First-principles data

SevenNet-0 (machine-learned potential) run on Ru₂PtNi [R3m, no. 160] finished: volume of the unit cell (hexagonal axes) = 161.4 Å³, number of atoms in the cell = 12
r2SCAN+U run on La₂Mn₆O₉ [R3̄, no. 148] finished: volume of the unit cell (hexagonal axes, Z = 3) = 674.7 Å³, volume per atom = 13.23 Å³
r2SCAN+rVV10 run on La₄AuO₄I₃ [Amm2, no. 38] finished: volume of the unit cell (24 atoms) = 584.2 Å³
r2SCAN+rVV10 run on La4PtIn3 [Pmm2] finished: volume of the unit cell = 243.3 Å³, number of atoms in the cell = 8
DFT-HSE06 run on Ca₂MgV₂O₈ [R3̄m, no. 166] finished: volume of the unit cell (hexagonal axes, Z = 3) = 488.1 Å³, volume per atom = 12.51 Å³
DFT-PBE run on Ga₂Zr₅N₃ [R3̄m, no. 166] finished: volume of the unit cell (hexagonal axes, Z = 3) = 462.0 Å³
DFT (LDA) run on tin(IV) sulfide [Fd3̄m, no. 227] finished: volume of the unit cell (48 atoms) = 1082 Å³
DFT-r2SCAN run on KMn3CuP3 [P4/nmm] finished: volume of the unit cell = 297.9 Å³, number of formula units Z = 2
DFT-r2SCAN run on Ce₄HfO₁₀ [R3̄m, no. 166] finished: volume of the unit cell (hexagonal axes, Z = 3) = 578.7 Å³
DFT-r2SCAN run on hexagonal tantalum diboride finished: volume of the unit cell (3 atoms) = 27.34 Å³
GFN1-xTB (tight binding) run on Cu7Cd [Fm-3m] finished: volume of the unit cell = 464.3 Å³, number of formula units Z = 4
r2SCAN+rVV10 run on Sn₂GeO₄ [Pbam, no. 55] finished: volume of the unit cell = 435.4 Å³, number of atoms in the cell = 28
DFT-PBE run on Si₄C₃Sn [P3m1, no. 156] finished: volume of the unit cell = 108.1 Å³, number of atoms in the cell = 8
DFT-r2SCAN run on YbAl₂Si₂O₈ [P3̄c1, no. 165] finished: volume of the unit cell = 337.5 Å³, number of formula units Z = 2
EAM (force field) run on CoCu₃ [Cmme, no. 67] finished: volume of the unit cell = 193.4 Å³, number of formula units Z = 4
DFT-r2SCAN run on Lu₆Y₅AgO₁₈ [P1̄, no. 2] finished: volume of the unit cell (Z = 1) = 431.1 Å³, volume per atom = 14.37 Å³
DFT-r2SCAN run on CaHfSb2 [R-3m] finished: volume of the unit cell (hexagonal axes) = 335.8 Å³, number of formula units Z = 3
DFT-PBEsol run on TaTiSi [Fmmm, no. 69] finished: volume of the unit cell (Z = 8) = 371.6 Å³
DFT-r2SCAN run on Co₂Ni₅Si [P4/mmm, no. 123] finished: volume of the unit cell (8 atoms) = 84.48 Å³, volume per atom = 10.56 Å³
DFT-r2SCAN run on LuPdSn₂ [P4/nmm, no. 129] finished: volume of the unit cell = 177.4 Å³, number of atoms in the cell = 8
DFT-PBE run on RuRh₃Pd₆ [P3m1, no. 156] finished: volume of the unit cell = 148.2 Å³, number of formula units Z = 1, volume per atom = 14.82 Å³
DFT-r2SCAN run on Y₂ZnGe₂ [P4/mbm, no. 127] finished: volume of the unit cell (Z = 2) = 211.7 Å³
vdW-DF-cx run on cubic perovskite SrNbO3 [Pm-3m] finished: volume of the unit cell (5 atoms) = 65.43 Å³, volume per atom = 13.09 Å³
EAM (force field) run on Fe2PtNi9 [P4/mmm] finished: volume of the unit cell = 133.9 Å³, number of atoms in the cell = 12